Simulation summary

boron nitride in P6₃/mmc | PBE+rVV10L | unit cell volume: 37.46 Å³ | number of formula units Z: 2
AlIn2GaSe2S2 in Cm | r²SCAN+D3(BJ) | unit-cell volume: 385.8 Å³ | number of formula units Z: 2
zirconium silicon telluride in P4/nmm | rev-vdW-DF2 | volume of the unit cell (Z = 2): 131.1 Å³
Sr₂SF₂ in P3̄m1 | r2SCAN meta-GGA | cell volume (Z = 1): 103.4 Å³
SrCuSn6 in P4/mmm | r2SCAN meta-GGA | volume of the conventional unit cell (8 atoms): 226.7 Å³
La₃SbSe₂ in Immm | r²SCAN+rVV10 | unit cell volume (12 atoms): 364.2 Å³ | volume per atom: 30.35 Å³
TaSiAs in P4/nmm | r2SCAN meta-GGA | cell volume V (6 atoms): 96.42 Å³
PtBa₂NaO₆ in P4/mmm | SevenNet-0 (machine-learned potential) | cell volume V (Z = 1): 148.0 Å³
Pb₂ZnMgAs₄ in I4̄ | DFT-LDA | unit-cell volume: 438.5 Å³ | number of formula units Z: 2 | volume per atom: 27.40 Å³
VScH₄ in I4₁/amd | r2SCAN meta-GGA | conventional cell volume: 185.3 Å³ | number of atoms in the cell: 24
rutile titanium dioxide in P4₂/mnm | GGA-PBEsol | cell volume V: 62.11 Å³ | number of formula units Z: 2
TlAuNa₂ in Fm3̄m | r2SCAN meta-GGA | cell volume (Z = 4): 373.8 Å³
CuMn₃Hf₄ in Pmmm | r2SCAN meta-GGA | cell volume (8 atoms): 138.1 Å³
CuPrRaS₃ in Pnma | r²SCAN+rVV10 | cell volume V: 630.7 Å³ | number of formula units Z: 4
hafnium silicate in F4̄3m | r2SCAN meta-GGA | conventional cell volume: 556.6 Å³ | number of formula units Z: 4
Ga2SiO5 in Pnma | r2SCAN meta-GGA | unit cell volume: 360.0 Å³ | number of formula units Z: 4
bismuth oxyselenide in I4/mmm | GGA-PBEsol | unit cell volume (10 atoms): 181.8 Å³
Cd₂SrCs₂O₄ in C2/m | r2SCAN meta-GGA | unit cell volume: 383.6 Å³ | number of atoms in the cell: 18
Cd₆Sb₃As in R3̄m | GGA-PBEsol | unit cell volume (hexagonal axes): 862.3 Å³ | number of atoms in the cell: 30 | volume per atom: 28.74 Å³
CuAu₇Se₈O₂₄ in P1 | optB86b-vdW | cell volume: 615.2 Å³ | number of atoms in the cell: 40
NbTaS₅ in I4mm | MACE-MPA-0 (machine-learned potential) | unit cell volume (14 atoms): 490.8 Å³
Cu16MgCd7Si8S32 in Cm | HSE06 hybrid DFT | unit cell volume: 2487 Å³ | number of formula units Z: 2
Zn₂PBr in R3m | rev-vdW-DF2 | unit cell volume (hexagonal axes, Z = 3): 290.9 Å³
AgLa₂F₈ in C2/m | DFT-LDA | unit cell volume (22 atoms): 335.6 Å³